Q: What does r2SCAN give for PtZnGe (Pnma)?
A: The E_f is -0.34 eV/atom.